Calculated properties

Q: What does r²SCAN give for iridium-193 Mössbauer spectra of Y₃IrPtAl₂Sn₂ (#38)?
A: The isomer shift against Ir metal (Ir) is 1.02 mm/s.

Task: estimate the BEEF-vdW result for Ra2YPO6 (Fm-3m).
Answer: elastic Debye temperature 445.8 K

Q: What does r²SCAN + SOC give for YAsS (#62) (remark: The undoped crystal's own electrons and holes change the coefficient by 10 μV/K or more up to 10¹⁹ per cm³ at 300 K, up to 10¹⁹ at 600 K and up to 10²⁰ at 900 K, and the second set's often at heavier doping and lower temperature too. Those values, of which some even have their sign reversed, hang on the gap, and on giving electrons and holes the same relaxation time. r2SCAN usually makes a gap too narrow)?
A: The undoped conductivity over relaxation time (300 K) is 2.3 ×10¹⁸ per Ω m s, the undoped conductivity over relaxation time (600 K) is 9.0 ×10¹⁸ per Ω m s and the undoped conductivity over relaxation time (900 K) is 17 ×10¹⁸ per Ω m s.

Task: estimate the MACE-MPA-0+D3(BJ) (machine-learned potential) result for In₂Ga₃P₃As₂ (#160) (under biaxial strain of +0.5% in the (11-20) plane).
Answer: volume 24 Å³ per atom

Q: What does rVV10 give for ZnCdAl2Br8 (P1) (on the lattice of ZnCdAl2Cl8)?
A: The lowest optical phonon at the zone centre (negative if imaginary) is 31.43 cm⁻¹.

Task: estimate the HSE06 result for KNaSO₄ (#156).
Answer: calculated band gap 7.1 eV

Q: What does r²SCAN+U give for MnV₂O₅ (#63)?
A: The electron effective mass is 4.10 electron masses.

Q: What does r²SCAN give for PuAu₂Zn₃ (#191)?
A: The colour CIELAB (L*) is 82, the colour CIELAB (a*) is 2, the colour CIELAB (b*) is 8 and the colour CIELAB (C*) is 8.

Q: What does GGA-PBEsol give for BeZnTe₂ (#115) (under biaxial strain of +0.75% in the (001) plane)?
A: The energy relative to the unstrained cell is 0.716 meV/atom and the mean in-plane stress, positive in tension is 0.604 GPa.

Task: estimate the r²SCAN+rVV10 result for K₂GeI₂Cl₂ (#139).
Answer: mean Bader charge (K) 0.86 e, mean Bader charge (Ge) 1.03 e, mean Bader charge (I) -0.67 e and mean Bader charge (Cl) -0.71 e

Q: What does r²SCAN+rVV10 give for La₂SnSe₄ (#12)?
A: The elastic constant (C11) is 39.5 GPa, the elastic constant (C12) is 26.4 GPa, the elastic constant (C13) is 29.8 GPa, the elastic constant (C22) is 81.6 GPa, the elastic constant (C23) is 37.9 GPa and the elastic constant (C33) is 85.7 GPa.

Q: What does r²SCAN + SOC give for n-type carriers in MgZn₂TeO₆ (#15)?
A: The Seebeck coefficient at 900 K (doping 1e+18 per cm³) is -492 μV/K, the Seebeck coefficient at 900 K (doping 1e+19 per cm³) is -297 μV/K and the Seebeck coefficient at 900 K (doping 1e+20 per cm³) is -125 μV/K.

Q: What does GGA-PBEsol give for Ca₂CuNi₂ (#71) (remark: without LO-TO splitting)?
A: The highest zone-center phonon is 235 cm⁻¹.

Task: estimate the r²SCAN result for Ti₃C₂N(001) (#71) (half a layer of TiN termination above TiC).
Answer: outer atoms move out from slab middle (Ti) -0.22 Å and outer atoms move out from slab middle (N) -0.13 Å

Q: What does r²SCAN+U give for NiAu3O6 (R-3m)?
A: The volume is 17 Å³ per atom.

Task: estimate the r²SCAN+rVV10 result for Li₄SmY₃Te₈ (#166).
Answer: electron density of states mass 1.0 m_e, effective density of conduction states at 300 K 2.6e+19 per cm³, distance to the next conduction band 0.00 eV, hole mass 0.57 m_e, hole density of states mass 1.4 m_e and effective density of valence states at 300 K 4.3e+19 per cm³

Q: What does GGA-PBEsol give for Zn₄AlGaO₇ (#194)?
A: The density is 5.454 g/cm³, the mean distance to the nearest neighbour is 1.946 Å, the lattice constant a is 3.167 Å, the lattice constant c is 32.97 Å and the mean distance from the Al site to its 6 nearest neighbours is 2.035 Å.

Task: estimate the r²SCAN result for AcZnTaO₅ (#15).
Answer: energy above hull 33 meV/atom, cohesive energy 6.42 eV/atom, density 8.19 g/cm³ and formation energy with spin-orbit coupling -3.021 eV/atom

Task: estimate the r²SCAN result for MgCuGa (#189).
Answer: resistivity times mean free path along worst axis 14.6 ×10⁻¹⁶ Ω m²

Q: What does r²SCAN give for RbNbO(P2O7) (P21/c)?
A: The quadrupole coupling size (Nb) is 48.1 MHz and the highest NQR line (Nb) is 7.99 MHz.

Q: What does r²SCAN give for the (100) surface of MnFe4Si3 (Amm2) (ending in half a plane of Fe over Fe3Si3)?
A: The work function is 4.0 eV.

Task: estimate the r²SCAN result for LaRuAl₅ (#123).
Answer: states at the Fermi level per eV per atom of its element (La 5d) 0.42, states at the Fermi level per eV per atom of its element (La 4f) 0.071, states at the Fermi level per eV per atom of its element (Ru 4d) 0.51 and states at the Fermi level per eV per atom of its element (Al 3p) 0.22

Task: estimate the r²SCAN+rVV10 result for Rb₃ICl₂ (#164).
Answer: hole mass (in the ab plane) 2.2 m_e

Q: What does HSE06 give for a Li_Al-B_Al pair in AlN?
A: The binding energy (positive if they attract) (Fermi level at mid-gap) is 0.18 eV, the binding energy (positive if they attract) (Fermi level at the conduction band's bottom) is 0.18 eV and the binding energy (positive if they attract) (between neutral defects) is 0.52 eV.